First-principles data

orthorhombic LaTaO₄ by r²SCAN -> unit cell volume (24 atoms) 328.6 Å³, volume per atom 13.69 Å³
Y2C2HCl (C2/m) by r²SCAN+rVV10 -> unit cell volume (24 atoms) 391.4 Å³
NbV₂W₃Mo₆ (Cmmm, orthorhombic) by r²SCAN -> unit cell volume (24 atoms) 371.8 Å³
pyrite PtP₂ by GGA-PBEsol -> unit cell volume (12 atoms) 184.6 Å³
Nb4O5 (P42/nmc) by r²SCAN -> unit cell volume (Z = 2) 213.5 Å³
Ca₂La₃Sb₃ (P6₃/mcm, hexagonal) by r²SCAN+rVV10 -> unit cell volume (Z = 2) 505.6 Å³
Ta6FeSb2 (P-62m) by r²SCAN -> unit cell volume (9 atoms) 161.1 Å³
Lu6TaO12 (R-3) by GGA-PBEsol -> unit cell volume (hexagonal axes, Z = 3) 721.4 Å³
La2Rh2In (P4/mbm) by r²SCAN -> unit cell volume (Z = 2) 233.9 Å³
La₂YGa (P4/mmm, tetragonal) by GGA-PBEsol -> unit cell volume (Z = 1) 108.8 Å³
Cs₂PdC₂ (P3̄m1, trigonal) by rSCAN -> unit cell volume (Z = 1) 147.7 Å³
LiSrAlF6 (P-31c) by r²SCANh -> unit cell volume (18 atoms) 227.0 Å³, volume per atom 12.61 Å³
Pb₅S₂SeTe₂ (Imm2, orthorhombic) by GGA-PBEsol -> unit cell volume 586.2 Å³, number of atoms in the cell 20
SrIr3Ga2 (P6/mmm) by optB86b-vdW -> unit cell volume (Z = 1) 106.8 Å³
HfZr3Mo2Ge4 (Amm2) by PET-OMat-S (machine-learned potential) -> unit cell volume 358.3 Å³, number of formula units Z 2
Zn₂SnTe₄ (P4̄2m, tetragonal) by AM05 -> unit cell volume 217.5 Å³, number of formula units Z 1
Ag₃CuS₂ (R3̄m, rhombohedral) by PET-OMat-S (machine-learned potential) -> unit cell volume (hexagonal axes) 449.0 Å³, number of formula units Z 3, volume per atom 24.94 Å³
HgGe₂Sn₂Te₅ (Imm2, orthorhombic) by PET-OMAD-S (machine-learned potential) -> unit cell volume (20 atoms) 560.4 Å³
TiSi₂C₃ (P3m1, trigonal) by PET-OMAD-S+D3(BJ) (machine-learned potential) -> unit cell volume (Z = 2) 131.5 Å³
TlCu₃ZnS₃ (Pmm2, orthorhombic) by r²SCAN -> unit cell volume 146.2 Å³, number of formula units Z 1, volume per atom 18.28 Å³
Sc₃HfTa₂P₆ (C2/m, monoclinic) by PET-OMAD-S (machine-learned potential) -> unit cell volume (24 atoms) 407.0 Å³
Mg₃Pd₃Sn₂Ge (Imm2, orthorhombic) by r²SCAN -> unit cell volume (18 atoms) 360.2 Å³, volume per atom 20.01 Å³
Pb2EuAtF5 (P4/nmm) by r²SCAN -> unit cell volume (Z = 2) 356.2 Å³
Al2TaNbO8 (Imm2) by PBEsol0+SOC -> unit cell volume (24 atoms) 241.9 Å³